Ti3Au4 [I4/mmm] by SCAN+rVV10 → magnetic moment 0.2 μB per formula unit
Mn2(OH)3I [P21/m] by r²SCAN+rVV10 → magnetic moment 0.00 μB per formula unit
Ba2BiSbO6 [R-3] by r2SCAN meta-GGA → magnetic moment 0.00 μB per formula unit
Pb2SnClF5 [P4mm] by HSE06+D3 → magnetic moment 0.00 μB per formula unit
Ti2Si3C3Sn2 [R3m] by DFT-LDA → magnetic moment 0.00 μB per formula unit
HfTi2O [Cmmm] by r2SCAN meta-GGA → magnetic moment 0.00 μB per formula unit
Gd4CoIn [F-43m] by PBE+U (remark: another spin order may be lower) → magnetic moment 29.51 μB per formula unit
Co4Ni [I4/m] by DFT (PBEsol) → magnetic moment 7.07 μB per formula unit
Li3CuSe2 [Ibam] by r2SCAN meta-GGA → magnetic moment 0.00 μB per formula unit
B2N2Se [P21] by r2SCAN meta-GGA → magnetic moment 0.00 μB per formula unit
Ni9Ga2Ge [P4/mmm] by r2SCAN meta-GGA → magnetic moment 2.33 μB per formula unit
TaNb4S4 [I4/m] by DFT (PBEsol) → magnetic moment 0.00 μB per formula unit
ScPd2Ga [Fm-3m] by DFT (PBE) → magnetic moment 0.00 μB per formula unit
CrAuAl2 [Pmmn] by r2SCAN meta-GGA (remark: the magnetic order is undecided) → magnetic moment 0.34 μB per formula unit
Ta3Mo5B7 [Pmm2] by DFT (PBE) → magnetic moment 0.00 μB per formula unit
AuAlO2 [I-4m2] by HSE06 hybrid DFT → magnetic moment 0.00 μB per formula unit
Ti6WO12 [R-3] by r2SCAN meta-GGA (remark: doubtful: two programs disagree under PBEsol; another spin order may be lower) → magnetic moment 6.00 μB per formula unit
LaSc2O4 [Cmcm] by DFT (PBE) → magnetic moment 0.00 μB per formula unit
RbZnSF [P63mc] by r2SCAN meta-GGA → magnetic moment 0.00 μB per formula unit
GaIrO4 [Cmmm] by r2SCAN meta-GGA → magnetic moment 0.00 μB per formula unit
NaBa4B3N6 [Im-3m] by DFT (PBE) → magnetic moment 0.00 μB per formula unit
BaNi2Bi2O8 [R-3] by DFT (PBE) (remark: another spin order may be lower) → magnetic moment 1.65 μB per formula unit
ZrMoSb4 [Cm] by r2SCAN meta-GGA → magnetic moment 0.00 μB per formula unit
Rb2NaRuBr6 [P21/c] by r²SCAN+rVV10 → magnetic moment 0.5 μB per formula unit
Zr6ZnO [P-1] by r2SCAN meta-GGA → magnetic moment 0.00 μB per formula unit
PdTl2 [I4/mmm] by r2SCAN meta-GGA → magnetic moment 0.00 μB per formula unit
Ta2WMoC3 [P3m1] by DFT (PBE) → magnetic moment 0.00 μB per formula unit
Rb3CrO(CO3)2 [P2/m] by r²SCAN+U → magnetic moment 0.00 μB per formula unit
Li2MnBr2Cl2 [Pmm2] by SCAN (remark: another spin order may be lower) → magnetic moment 5.00 μB per formula unit
Pb15MoO16 [I4mm] by r2SCAN meta-GGA (remark: the magnetic order is undecided) → magnetic moment 4.00 μB per formula unit
Rb2UO4 [I4/mmm] by r²SCAN+U → magnetic moment 0.00 μB per formula unit
Fe2Ni3Rh3 [Pmmm] by r2SCAN meta-GGA → magnetic moment 10.81 μB per formula unit